Computed values

compound; space group; case; method; remark; result
CaRh2Ge2; P4/nmm, tetragonal; -; DFT-r2SCAN; -; "NN Rh–Ge separation 2.46 angstrom; NN Ca–Rh separation 3.21 angstrom"
AgZnInSe3; Cm; In on Zn's site, in the growth that favours it most; r²SCAN+rVV10 with HSE06 band edges; -; formation energy (E_F = E_g/2) 0.10 eV
FePdPt2; P4/mmm, tetragonal; -; DFT-HSE06; -; Debye temperature from elastic wave velocities 331.2 K
Ag3CuIn4Te8; P-4, tetragonal; -; r²SCAN+rVV10; -; "energy above the ground-state hull 5 meV atom⁻¹; atomisation energy per atom 3.09 eV atom⁻¹; density ρ 5.96 g cm⁻³; SOC-corrected formation energy -0.316 eV atom⁻¹"
Hf2AlC; R-3m, rhombohedral; on the lattice of Hf2GaC; PBEsol+SOC; -; "density of states N(E) averaged over approximately E_F ± 0.2 eV 0.298 states/eV per atom; ⟨v_F⟩ 5.583 10⁵ m/s"
Na3GaSe3; P2_1/c, monoclinic; -; r²SCAN+rVV10; -; "rigidity modulus 10.2 GPa; Young's modulus of elasticity 27.0 GPa; Poisson ratio (ν) 0.32; density ρ 3.59 g cm⁻³; modulus of hydrostatic compression 24.9 GPa; elastic anisotropy index Aᵁ 0.80"
Sr7Zr(BO3)6; R-3, rhombohedral; La at the Sr position (La_Sr), site 3a at 0 0 0; r²SCAN with HSE06 band edges; further charges may be stable; full width at half maximum of the emission band at room temperature for hole capture at charge 0 0.76 eV
Ca2N; R-3m; -; DFT-r2SCAN; -; "critical temperature T_c (Coulomb pseudopotential μ* = 0.10) 0.00 K; critical temperature T_c (Coulomb pseudopotential μ* = 0.16) 0.00 K"
C2H3ON5; P2_1/m, monoclinic; -; r²SCAN+rVV10 shifted to the HSE06 gap; -; "static index of refraction (electronic only) 1.73; electronic dielectric constant 2.98; index of refraction at 589 nm 1.76; birefringence in the long-wavelength limit 0.403; birefringence at 589 nm 0.430; ν_d 35"
Ba3Y2F12; P4/mbm, tetragonal; -; DFT-r2SCAN; -; highest polar LO phonon frequency 470 1/cm
Na2AuSb; Cmcm, orthorhombic; -; r²SCAN+rVV10 with HSE06 band edges; -; "p-type pinning energy E_pin(p) − E_VBM -0.58 eV; depth of the n-type pinning level below E_C -0.87 eV"
Hf2RuAl3; R-3m, rhombohedral; neutral Al on the Ru site (Al_Ru), 24-atom cell, from the pure elements; DFT-HSE06; doubtful: it includes the strain energy of another functional's geometry; E_f 0.83 eV
Fd-3m Ge(100) on Cmme Pb2OClF(010); -; -; r²SCAN+rVV10 with HSE06 band edges; -; "valence band lineup (Ge measured from Pb2OClF) 2.69 eV; conduction band lineup (Ge measured from Pb2OClF) 0.0244 eV"
Ba8In8O19; Cm; -; DFT-r2SCAN; signs depend on the cell's orientation; "electro-optical coefficient r13 -1.63 pm/V; electro-optical coefficient r33 -1.62 pm/V; electro-optical coefficient r51 -1.60 pm/V; electro-optical coefficient r21 1.38 pm/V; electro-optical coefficient r31 -1.29 pm/V; electro-optical coefficient r23 1.28 pm/V"
SrAuZnGa2; I-4m2; -; PET-OMAD-S (machine-learned potential); -; softest optical mode frequency at q = 0 (negative if unstable) 45.09 1/cm
Sc5MgPd4; P4/mmm, tetragonal; -; DFT-r2SCAN; -; "magnesium electric field gradient (V_zz) -0.17 ×10²¹ V/m²; EFG asymmetry (Mg) 0.00; magnitude of the Mg quadrupole coupling constant 0.830 MHz; highest-frequency Mg NQR line 0.249 MHz"